First-principles data

compound; symmetry; case; functional; remark; result
AlNi2Y; P63/mmc, no. 194; -; HSEsol; -; cell volume per atom 16.0 Å³/atom
ScSeS; P-1; at 600 K; r2SCAN; -; "median mean free path (MFP) of heat-conducting phonons 5.8 nm; κ-weighted median phonon speed 2.4 km/s; median τ of heat-carrying phonons 2.4 ps"
copper gallium sulfide (110) [I-42d] deposited on Si3Ge(112) [P-4m2] [diamond structure (110)]; -; -; r2SCAN+rVV10 with dielectric-dependent hybrid r2SCAN band edges; not checked against measurements; "valence band offset (CuGaS2 relative to Si3Ge) -0.89 eV; conduction band offset (CuGaS2 relative to Si3Ge) 0.60 eV"
Hg2SrF8; I-4, no. 82; -; r2SCAN; -; "maximum local magnetic moment 0.32 μ_B; saturation magnetic polarisation J_s 0.00 T; energy gain of the FM state over the most stable alternative spin configuration -3 meV per magnetic atom"
ZnBeSiO4; R3; -; HSE06; -; "calculated E_g^dir 6.12 eV; calculated density 3.77 g/cm3; energy above the convex hull of competing phases 5 meV per atom"
K2SiTe5; I4/mcm, no. 140; -; r2SCAN+rVV10; -; "energy above the convex hull 5 meV per atom; atomization energy per atom 3.00 eV/atom; calculated density 4.61 g/cm3; SOC-corrected formation energy -0.592 eV/atom"
K3RbCs4Br8; R-3m, no. 166; -; r2SCAN+rVV10 shifted to the HSE06 gap; -; "n(0) 1.62; ε_∞ 2.63; real part of the complex refractive index at 589 nm 1.64; long-wavelength birefringence 0.004; birefringence (λ = 589 nm) 0.004; Abbe value 38"
Ca4Bi2S; I4/mmm; -; r2SCAN+rVV10; -; inverse volume compressibility 41.2 GPa
Sc5Te2; Cmcm, no. 63; -; r2SCAN; -; "NN Sc–Te separation 2.91 Å; distance between nearest scandium atoms 2.96 Å"
GaMnSm3S7; P63, no. 173; -; r2SCAN; without LO-TO splitting; ω_max(Γ) 384 cm-1
BaCdPF; P4/nmm; holes; r2SCAN+SOC; -; "Seebeck coefficient S at T = 300 K and doping concentration 1e+18 cm⁻³ 595 μV K⁻¹; Seebeck coefficient S at T = 300 K and doping concentration 1e+19 cm⁻³ 398 μV K⁻¹; Seebeck coefficient S at T = 300 K and doping concentration 1e+20 cm⁻³ 208 μV K⁻¹; Seebeck coefficient S at T = 300 K and doping concentration 1e+21 cm⁻³ 46 μV K⁻¹"
Zn2Cd2SeTe3; R3m, no. 160; -; r2SCAN; -; "min. optical phonon freq. at Γ (imag. as negative) 28.79 cm-1; orientation-averaged phonon thermal conductivity at 300 K 5.288 W/mK; lattice thermal conductivity perpendicular to the c axis at 300 K 5.683 W/mK; average κ_L at 300 K (isotopically pure) 5.411 W/mK"
C10H10F6N2PPd; P-1; -; HSE06; -; "calculated E_g^dir 2.54 eV; bandgap calculated with spin–orbit coupling (SOC) 2.53 eV"
chromium nitride; Immm, no. 71; -; r2SCAN; -; "average Bader charge of Cr 1.61 e; average Bader charge of N -1.61 e"
AlScY2O6; P21/c, no. 14; -; r2SCAN; -; "ε_∞ 4.12; ionic dielectric constant 15.3; optical index n 2.03; birefringence 0.042; reflectance in the transparent region below the gap 0.116; electronic part of the polarisability (α_el) 13.6 Å³ per formula unit"
C22H18O6; C2, no. 5; -; r2SCAN+rVV10; -; effective mass of electrons 16.00 m0
ZnMg6Ca2; C2/m, no. 12; -; r2SCAN; -; "real part of the dielectric function at 633 nm -17; dielectric loss factor ε″ at 633 nm wavelength 10"
FeMn2Si; P4/mmm, no. 123; -; PBEsol+DMFT; -; "largest paramagnetic-state d-shell local moment at long times 1.846 μ_B; largest instantaneous d-electron local moment 2.558 μ_B"
MgGa2Se3Te; P1; -; PBEsol; -; effective mass of electrons 0.16 m0
double perovskite NbScBa2O6; -; -; DD-RSH-CAM; -; calculated E_g^dir 5.373 eV
Y4Mg3Cd; P4/mmm; -; r2SCAN; -; "cadmium electric field gradient (V_zz) -3.41 ×10²¹ V/m²; asymmetry parameter of the electric field gradient at Cd 0.00"
AlMnAu2; P4/mmm, no. 123; -; r2SCAN; -; "NN Au–Al separation 2.76 Å; NN Au–Mn separation 2.76 Å"
LaSc2Mg; Immm; -; r2SCAN; -; "electron occupation of the 5d subshell per lanthanum atom 2.9; La 5d-band center vs. E_F (occupied states) -1.15 eV; electron occupation of the 4f subshell per lanthanum atom 0.1; La 4f-band center vs. E_F (occupied states) -0.52 eV; electron occupation of the 3d subshell per scandium atom 1.8; Sc 3d-band center vs. E_F (occupied states) -0.79 eV"
Ga2Zn9Na; I41/amd, no. 141; -; r2SCAN; -; heat of formation -0.04 eV/atom
TiZrN; C2/m, no. 12; -; r2SCAN; -; "L* (CIELAB colour) 75; a* 0.00; yellowness (b*) 4; CIELAB chroma 4"
CoLi6Br8; Fm-3m, no. 225; -; r2SCAN+U; -; "NN Co–Br separation 2.62 Å; NN Li–Br separation 2.73 Å"
Pd3PtNb2; Pmm2, no. 25; -; LDA; -; density of states within about 0.2 eV of the Fermi energy 0.628 states/eV per atom
FeTaY; P4/nmm, no. 129; -; r2SCAN; -; "average Bader volume of Y 17.9 Å^3; average Bader volume of Ta 18.6 Å^3; average Bader volume of Fe 24.0 Å^3"
Zr2Fe2Co2GaAl; P-4m2; -; r2SCAN+SOC; -; "local orbital moment on Fe for spin quantisation along the c axis 0.053 μ_B; local orbital moment on Co for spin quantisation along the c axis 0.047 μ_B; orbital magnetic moment of cobalt with spins along the a axis 0.043 μ_B"
HfIn2; Pnma; -; r2SCAN; -; heat of formation -0.23 eV/atom
Cd4LiF10; C2/m, no. 12; -; r2SCAN; -; "energy above the convex hull 34 meV per atom; atomization energy per atom 3.36 eV/atom; calculated density 5.78 g/cm3"
Sr2LaRuO6; C2/m; -; r2SCAN; -; "absolute value of the nuclear quadrupole coupling constant of lanthanum 46.4 MHz; La NQR frequency ν_NQR (highest line) 9.94 MHz; ruthenium electric field gradient (V_zz) -0.57 ×10²¹ V/m²; asymmetry parameter of the electric field gradient at Ru 0.71; absolute value of the nuclear quadrupole coupling constant of ruthenium 6.34 MHz; Ru NQR frequency ν_NQR (highest line) 1.76 MHz"